{"formula": "Ba₂IrTaO₆", "sg": "Fm-3m", "xc": "DFT-r2SCAN", "avg. Bader charge (Ba) [e]": 1.59, "avg. Bader charge (Ir) [e]": 1.52, "avg. Bader charge (Ta) [e]": 2.91, "avg. Bader charge (O) [e]": -1.27}
{"formula": "Zn₂GeTe₄", "sg": "I-42m", "xc": "DFT-HSE06", "computed Eg^dir [eV]": 1.62, "bandgap calculated with spin–orbit coupling (SOC) [eV]": 0.86}
{"formula": "InAlCl6", "sg": "C2", "case": "sheet, 4 layers", "xc": "r²SCAN+rVV10", "cleavage energy [J/m²]": 0.2}
{"formula": "Pb₂GdSbO₆", "sg": "C2/m", "xc": "DFT-r2SCAN", "electron effective mass m* [m₀]": 0.39}